Calculated properties

formula & symmetry & theory & result \\
\hline
Mg$_2$SeS & R$\bar{3}$m & r2SCAN+rVV10 & unit-cell volume (hexagonal axes) 226.3 Å³; number of atoms in the cell 12 \\
Al$_2$PAs & P$\bar{4}$m2 & DFT (PBE) & unit-cell volume 88.60 Å³; number of formula units Z 1 \\